Calculated properties

HgAg2SiTe2Se2 (space group C2), indium on the silicon site by the study of a defect (r2SCAN+rVV10, against HSE06's band edges) => defect's formation energy in mid-gap, under the growth that favours it 0.27 eV
ZnAl2Te4 (space group I-4), interstitial H by the study of a defect (r2SCAN, against HSE06's band edges) => defect's formation energy in mid-gap, under the growth that favours it 1.72 eV
Sb2Se2S (space group R-3m), Cr on Sb's site by the study of a defect (r2SCAN+rVV10, against HSE06's band edges) => defect's formation energy in mid-gap, under the growth that favours it 0.35 eV
HgCdTeS (space group R3m), interstitial O by the study of a defect (r2SCAN+rVV10, against HSE06's band edges) => defect's formation energy in mid-gap, under the growth that favours it 1.60 eV, interstitial's formation energy in mid-gap, from its element -0.38 eV